Calculated properties

Task: estimate the r2SCAN+U+rVV10 result for trigonal TlAgMnBr₆ (P312).
Answer: 6s-projected local density of states at the Fermi level per eV per thallium atom 0.017, 6p-projected local density of states at the Fermi level per eV per thallium atom 0.003, 4d-projected local density of states at the Fermi level per eV per silver atom 0.25, 3d-projected local density of states at the Fermi level per eV per manganese atom 0.009 and 4p-projected local density of states at the Fermi level per eV per bromine atom 0.093

Task: estimate the r2SCAN result for trigonal TaCrGaC (P3̄m1).
Answer: 5d-projected local density of states at the Fermi level per eV per tantalum atom 0.62, 3d-projected local density of states at the Fermi level per eV per chromium atom 0.35, 4s-projected local density of states at the Fermi level per eV per gallium atom 0.021, 4p-projected local density of states at the Fermi level per eV per gallium atom 0.16 and 2p-projected local density of states at the Fermi level per eV per carbon atom 0.073